Computed values

Calculations on Zr3PdAu5Al3 in Imm2 with EAM (force field) (remark: doubtful: the cell and its end members may not have kept one structure) yield a mixing energy relative to ZrAu2Al and ZrPd2Al in the Fm-3m structure of 0.429 meV per atom.